Calculated properties

At the evGW0@PBEsol level, Ga7AlTeSe7 [P3m1] (at 4 GPa) shows a theoretical direct gap E_g,dir of 1.829 eV.

According to r2SCAN+rVV10, a (110)-oriented MgCu2SnSe4 surface [Pmn21] (10.6 Å film) has a theoretical direct gap E_g,dir of 0.903 eV.